Simulation summary

r²SCAN run on CaAlSiO4F [C2/c] finished: high-frequency dielectric constant ε∞ = 2.78, ε_ion = 6.28, optical index n = 1.67, birefringence δ = 0.036, reflectivity below the band gap = 0.063, αel = 7.65 Å³ per formula unit
HSE run on SrCu3Sn4O12 [Im-3] finished: high-frequency dielectric constant ε∞ = 4.28, optical index n = 2.07, birefringence δ = 0.000, reflectivity below the band gap = 0.121, αel = 28.4 Å³ per formula unit
r2SCAN+U and HSE06 run on LaYTi2O6 [Pmc21] finished: high-frequency dielectric constant ε∞ = 4.98, ε_ion = 16.5, optical index n = 2.23, birefringence δ = 0.056, reflectivity below the band gap = 0.145, αel = 16.5 Å³ per formula unit
r2SCAN+U and HSE06 run on CoCrO4 [Cmcm] finished: high-frequency dielectric constant ε∞ = 4.60, ε_ion = 3.79, optical index n = 2.15, birefringence δ = 0.206, reflectivity below the band gap = 0.133, αel = 9.29 Å³ per formula unit